Simulation summary

According to r2SCAN+rVV10, a cubic ThO₂ (111)/tetragonal Ba₂ZnN₂ (001) junction, coincidence cell 2 has an ideal work of separation (W_sep) of 0.551 J/m², a d_min (film–substrate) of 2.76 Å and an interface dipole potential step ΔV of -0.109 eV.

According to r²SCAN, Cs3Sr2Br7 (I4/mmm) has a calculated band gap of 4.89 eV.

According to r²SCAN, GdNiP (P6₃/mmc) has a small-sphere absorption in water over the 400–700 nm range of 19 μm²/μm³ and a small-sphere absorption in water over the 700–1350 nm range of 6.8 μm²/μm³.

According to r²SCAN, CdAlSiAs3 (P31) has a shear modulus of 37 GPa and a modulus of elasticity of 94 GPa.

At the r²SCAN level, Ca₂Mg₂Cu₃ (C2/m) shows a real part of the dielectric function at 633 nm of -12 and an optical dielectric constant (imaginary part, 633 nm) of 7.4.

At the r2SCAN+D3(BJ)-ATM level, Li2PdF3Cl (Amm2) shows a heat of formation of -2.06 eV per atom.

At the r²SCAN level, PdAuBi (Cmcm) shows an interband imaginary permittivity ε″ at 3 eV of 14 and an interband imaginary permittivity ε″ at 5 eV of 5.7.

At the r2SCAN+rVV10 level, K₄Tl₃Br₈ (C2/m) shows a net magnetization of 0.02 Bohr magnetons per atom.

According to r2SCAN with spin–orbit coupling, holes in Bi4Ti3O12 (Pc) (remark: The holes are so heavy that they may hop rather than move in bands, which the calculation assumes) has a (S²σ/τ)_max at T = 300 K of 7.0 ×10¹⁰ W/(m K² s), a (S²σ/τ)_max at T = 600 K of 8.7 ×10¹⁰ W/(m K² s) and a (S²σ/τ)_max at T = 900 K of 10 ×10¹⁰ W/(m K² s).

According to r2SCAN+U, Na₁₄Fe₂O₉ (P1̄) has an average Bader charge of Na of 0.83 e, an average Bader charge of Fe of 1.22 e and an average Bader charge of O of -1.56 e.

According to GGA-PBEsol, Ba2PtZnN (P4/mmm) has a c33 of 254.8 GPa, a c44 of 22.20 GPa, an isotropic Poisson ratio (VRH) of 0.302, a speed of sound (longitudinal, polycrystalline) of 3.630 km/s, a transverse wave speed cT in a polycrystalline solid of 1.932 km/s and a Debye temperature ΘD from the average sound velocity of 220.1 K.

According to r²SCAN, LaNiAgGa₂ (P4/nmm) has a bulk resistivity times mean free path along the axis where the product is largest of 31.7 ×10⁻¹⁶ Ω m².

According to r²SCAN, Zr₄Zn₂In₅ (P2/m) (remark: metallic, and in good metals electrons carry most of the heat) has a bulk/shear modulus ratio of 1.67, a longitudinal wave velocity of 4.77 km/s, a transverse sound velocity of 2.75 km/s, a Debye-averaged speed of sound of 3.05 km/s, a Debye temp. of 330 K and a κL,min of 0.75 W/m-K.

At the r²SCAN level, Hf₂MnRu (Fm3̄m) shows a reflection dip wavelength λ_dip of 620 nm and a reflectance at the dip of 47 %.

At the the Boltzmann equation for a metal (on r2SCAN's electron-phonon coupling, with PBEsol's spin-orbit correction) level, Mg₃Ta₃Au₄ (P4/mmm) (spin-orbit: if heavy) shows an intrinsic (phonon-limited) resistivity ρe-ph at T = 300 K (r²SCAN plus SOC correction, if any) of 26.62 μΩ cm, a ρel-ph (T = 300 K, lowest-resistivity direction) of 19.84 μΩ cm, a maximum-to-minimum directional resistivity ratio of 4.23, a r2SCAN electron mean free path at 300 K, including any spin-orbit correction of 6.0 nm, a Drude relaxation time at 300 K (r2SCAN, with any spin-orbit correction) of 7.9 fs and an electrical resistivity of a square nanowire 8 nm wide at 300 K (r2SCAN, with any SOC correction) of 29.2 μΩ cm.

According to r²SCAN, LiIn₂SbTe₂ (I4̄m2) has a heat of formation of -0.59 eV per atom.

At the r2SCAN+U level, Sr₂MnWO₆ (P2₁/c) (at T = 300 K) shows a lattice contribution to the thermal conductivity parallel to a of 2.8 W/m-K, a lattice thermal conductivity κl in the b direction of 2.6 W/m-K and a κL along c of 3.1 W/m-K.

At the r²SCAN level, Mg2Ir2Sn (Immm) shows a L* (CIELAB colour) of 74, a CIELAB a* (+ red, − green) of 3, a yellowness (b*) of 5 and a C* value in CIELAB color space of 6.

According to AM05, KAuCdSe₂ (P2/c) (remark: doubtful: it includes the strain energy of another functional's geometry) has a heat of formation of -0.63 eV per atom.

According to r2SCAN+rVV10, a tetragonal InGaP₂ (100) [zincblende (110)]/cubic PtP₂ (100) junction, coincidence cell 4 has an ideal work of separation (W_sep) of 1.75 J/m², a d_min (film–substrate) of 2.21 Å and an interface dipole potential step ΔV of -0.834 eV.

According to r2SCAN+rVV10, Ge2BrF4 (C2) has a hole effective mass along [010] of 1.8 m_e, a hole eff. mass (a direction) of 6.0 m_e and an out-of-plane hole effective mass (⊥ ab) of 18 m_e.

According to r²SCAN, RuP4 (C2/c) has a mean Ru Bader volume of 15.2 Å3 and a mean P Bader volume of 16.1 Å3.

At the r2SCAN0 level, beta-MnS shows a heat of formation of -1.37 eV per atom. Measurements on it find a formation enthalpy of -47.6 kcal/mol (β, sphalerite, 298 K).

At the r2SCAN+rVV10 level, Ba₂GeAsP (P2₁/m) shows a N(EF) of 0.31 per eV per atom.